First-principles data

[r²SCAN] La3AuAl3Sn2 intermetallic (space group #189): imaginary part of the dielectric constant due to interband transitions at 0.5 eV = 29, imaginary part of the dielectric constant due to interband transitions at 0.75 eV = 21, imaginary part of the dielectric constant due to interband transitions at 1 eV = 36, imaginary part of the dielectric constant due to interband transitions at 1.25 eV = 35, imaginary part of the dielectric constant due to interband transitions at 1.5 eV = 30, imaginary part of the dielectric constant due to interband transitions at 2 eV = 25
[r²SCAN] scandium iridium boride Sc2Ir12B7 (space group #174) (remark: metallic, and in good metals electrons carry most of the heat): Pugh's ductility index (B/G) = 4.20, compressional wave velocity = 4.90 km/s, shear-wave speed c_s = 2.08 km/s, average sound speed v_avg = 2.36 km/s, Debye temperature = 303 K, κ_L,min = 0.94 W/m·K
[HSE06 + spin-orbit coupling] barium bismuth selenide BaBi2Se4 (space group #63), holes in the valence band: (PF/τ)_max (300 K) = 17 ×10¹⁰ W/(m K² s), (PF/τ)_max (600 K) = 33 ×10¹⁰ W/(m K² s), (PF/τ)_max (900 K) = 41 ×10¹⁰ W/(m K² s)
[r2SCAN + spin-orbit coupling] Y2CrZnAs2O2 (space group #115): orbital magnetic moment of arsenic with spins along c = 0.002 Bohr magnetons, m_L(As) with spins along the a direction = 0.003 Bohr magnetons
[r²SCAN] barium ruthenium oxide Ba5Ru2O10 (space group #20), absolute temperature 300 K: frequency below which phonons contribute 50% of κ_L in 100 nm grains = 44 cm-1, frequency below which phonons contribute 90% of κ_L in 100 nm grains = 437 cm-1
[r²SCAN] SrMgPt2Al2 intermetallic (space group #164): PDOS(E_F) of strontium 4d orbitals per eV per atom of Sr = 0.40, PDOS(E_F) of platinum 5d orbitals per eV per atom of Pt = 0.24, PDOS(E_F) of aluminum 3p orbitals per eV per atom of Al = 0.65
[LDA] gallium bromide GaBr2 (space group #164) (remark: doubtful: it includes the strain energy of another functional's geometry): relative energy E_rel (reference: Cm structure) = 139.8 meV/atom
[r2SCAN+rVV10] glassy Zr0.42Al0.3Hf0.28O1.586N0.176 (remark: a learned potential made the glass): minimum thermal conductivity at 300 K (Cahill-Pohl model) = 1.1 W/m·K, Cahill-Pohl minimum thermal conductivity at high temperature = 1.3 W/m·K, longitudinal sound velocity = 5.77 km/s, transverse sound velocity = 3.08 km/s
[r2SCAN+U] CsKUCl6 (space group P-31c): depth of the other spin channel's band edge below the valence band maximum = 1.57 eV, width of the fully spin-polarized energy window above the CBM = 0.90 eV
[r2SCAN+rVV10] Cu2ZnSiS4(110) grown on Ca2Sn(101): separation work = 1.13 J/m2, minimum atom–atom distance between film and substrate = 2.56 Å, interface dipole (ID) = 0.629 eV
[r2SCAN+rVV10] glassy Si77H12N11 (ρ = 2.346 g/cm³) (remark: a learned potential made the glass): harmonic specific heat at 100 K = 0.285 J/g·K, harmonic specific heat at 150 K = 0.454 J/g·K, harmonic specific heat at 200 K = 0.587 J/g·K, harmonic specific heat at 250 K = 0.686 J/g·K, harmonic specific heat at 300 K = 0.758 J/g·K, harmonic specific heat at 400 K = 0.853 J/g·K
[r²SCAN] lithium lead mercury fluoride Li2PbHgF8 (space group #12): energy above the ground-state hull = 58 meV/atom, E_coh = 3.44 eV atom⁻¹, mass per unit volume = 6.01 g/cm^3, E_form (SOC) = -2.294 eV atom⁻¹
[r2SCAN + spin-orbit coupling] strontium calcium silicide SrCa3Si2 (space group #26) (remark: The undoped crystal's own electrons and holes change the coefficient by 10 μV/K or more up to 10¹⁸ per cm³ at 600 K and up to 10¹⁹ at 900 K, and the second set's often at heavier doping and lower temperature too. Those values, of which some even have their sign reversed, hang on the gap, and on giving electrons and holes the same relaxation time. r2SCAN usually makes a gap too narrow. HSE06 gives these bands a gap of 0.81 eV): S_undoped(600 K) = -303 μV/K, S_undoped(900 K) = -254 μV/K
[r2SCAN+rVV10] lanthanum silver silicide La2AgSi (space group #11), (010) facet, 4.4 Å thick film: workfunction = 2.63 eV
[rev-vdW-DF2] PbGe3Se6 (space group #6): cell volume per atom = 23.8 A^3/atom
[r2SCANh] SnPb2TeO4Br2 (space group #38), +1.2% biaxial strain parallel to (100): calculated smallest direct gap = 2.530 eV
[WC] La2AgHg intermetallic (space group #225): average electron speed at the Fermi level = 3.615 10⁵ m/s
[r²SCAN] silver zinc gallium selenide AgZn2GaSe4 (space group #121): 4p orbital population per Ga atom (occupied states) = 1.7, 4p orbital population per Se atom (occupied states) = 4.9, Se 4p-band center vs. VBM (occupied states) = -2.73 eV
[HSE06 + spin-orbit coupling] tantalum nickel sulfide Ta2NiS5 (space group #63), holes in the valence band: Seebeck coefficient at 600 K and a carrier concentration of 1e+18 cm⁻³ = 178 μV/K, Seebeck coefficient at 600 K and a carrier concentration of 1e+19 cm⁻³ = 364 μV/K, Seebeck coefficient at 600 K and a carrier concentration of 1e+20 cm⁻³ = 199 μV/K, Seebeck coefficient at 600 K and a carrier concentration of 1e+21 cm⁻³ = 29 μV/K
[HSE] bixbyite In2O3 (space group Ia-3), Al on In's site next to Zn on In's site (remark: the host may rearrange around Al_In–Zn_In(+1); the host may rearrange around Zn_In(+1)): binding energy of the complex for Al_{In} (q = 0) + Zn_{In} (q = +1) -> (Al_{In}–Zn_{In}) (q = +1) (energy cost of separating the pair) = 0.34 eV
[r2SCAN+U] lanthanum chromium titanium oxide LaCrTiO6 (space group #163) (remark: has imaginary modes; without LO-TO splitting): highest optical phonon frequency at Γ = 731 cm-1
[r²SCAN] BaPd2PtGa4 intermetallic (space group #166): imaginary part of the dielectric constant due to interband transitions at 0.5 eV = 35, imaginary part of the dielectric constant due to interband transitions at 0.75 eV = 44, imaginary part of the dielectric constant due to interband transitions at 1 eV = 32, imaginary part of the dielectric constant due to interband transitions at 1.25 eV = 23, imaginary part of the dielectric constant due to interband transitions at 1.5 eV = 18, imaginary part of the dielectric constant due to interband transitions at 2 eV = 14
[r²SCAN] Nd2MnTiO6 (space group P21/c): formation energy per atom = -3.30 eV atom⁻¹
[HSE] cobalt plutonium bromide CoPuBr6 (space group #12): calculated band gap E_g = 2.01 eV
[r²SCAN] palladium gold oxide PdAuO2 (space group #47): magnetic moment per atom = 0.00 μB per atom
[r2SCAN shifted to the HSE06 gap] BaPd(SeO3)2 (space group C2/c): static index of refraction (electronic only) = 1.88, high-frequency relative permittivity = 3.53, refractive index at a wavelength of 589 nm = 1.92, optical birefringence (λ → ∞) = 0.210, Δn at 589 nm = 0.236, ν_d = 29
[r²SCAN] nickel iron oxide Ni2FeO4 (space group #227), (111) facet, terminated by O (out of 3 O), with O beneath: workfunction = 6.62 eV
[r²SCAN] SmRh2B2C (space group #139): unscreened Drude plasma frequency ħω_p = 4.68 eV, lowest principal unscreened plasma frequency = 4.36 eV, position of the lowest plasmon resonance = 14.61 eV, opaque-surface solar absorptance α_sol = 46 %, daylight transmittance of a 10 nm film = 25 %, spectral extent of optical hyperbolicity = 0.00 eV
[r2SCAN+rVV10] C22H22N6O4 (space group #2): conduction-band effective mass = 8.00 mₑ
[r²SCAN] Ba6O3NF2 (space group #12): 450 nm reflectance = 10 %, 550 nm reflectance = 8 %, 633 nm reflectance = 7 %, 650 nm reflectance = 6 %
[r2SCAN+rVV10+SOC] LuHCl (space group #166), two-dimensional crystal, 1L nanosheet: cleaving energy = 0.24 J/m2
[r2SCAN+rVV10] IrSb3S6 (space group #11), absolute temperature 300 K: median v_g (heat carriers, highest-κ direction) = 1.7 km/s, τ_median of heat carriers along the axis of largest κ = 6.9 ps